[r²SCAN] Ca₂CuAl₂ (space group Immm): real part ε1 of the complex permittivity for 633 nm light = -7.0, imaginary part of the relative permittivity at 633 nm = 11
[r²SCAN] Ti₄Ta₂Mo (space group P1̄): real part ε1 of the complex permittivity for 633 nm light = -3.3, imaginary part of the relative permittivity at 633 nm = 20
[r²SCAN] Y₃Cu₉Zn₂ (space group Immm): real part ε1 of the complex permittivity for 633 nm light = -11, imaginary part of the relative permittivity at 633 nm = 13
[r²SCAN] BaPt₄Ge₄ (space group I4/m): real part ε1 of the complex permittivity for 633 nm light = 12, imaginary part of the relative permittivity at 633 nm = 17